{"compound": "Tl2FeIF4", "space_group": "P4/mmm", "system": "element: Fe", "method": "r2SCAN+U+V", "average linear-response Hubbard U (r2SCAN) [eV]": 4.82, "r2SCAN linear-response inter-site V averaged over the ligands [eV]": 1.07}